{"compound": "Cu2Ag2O3", "space_group": "I4_1/amd, No. 141", "method": "r2SCAN+rVV10", "net magnetization [μB/atom]": 0.0}
{"compound": "MnTe", "space_group": "Fm-3m", "method": "DFT-LDA", "remark": "not the ground state", "net magnetization [μB/atom]": 2.1}
{"compound": "TaFe3Se5", "space_group": "P2_1, No. 4", "method": "r2SCAN+rVV10", "net magnetization [μB/atom]": 0.0}
{"compound": "VCuAg2Te4", "space_group": "P-42m, No. 111", "method": "r2SCAN+rVV10", "net magnetization [μB/atom]": 0.0}
{"compound": "Cu3K2Ge5O14", "space_group": "P-1, No. 2", "method": "r2SCAN+U", "net magnetization [μB/atom]": 0.0}
{"compound": "Al8Cr4Si3", "space_group": "P-1, No. 2", "method": "r2SCAN meta-GGA", "net magnetization [μB/atom]": 0.0}
{"compound": "Al2Ni5", "space_group": "Cccm, No. 66", "method": "r2SCAN meta-GGA", "net magnetization [μB/atom]": 0.0}
{"compound": "KCrP2O7", "space_group": "P21/c", "method": "r2SCAN+U", "net magnetization [μB/atom]": 0.0}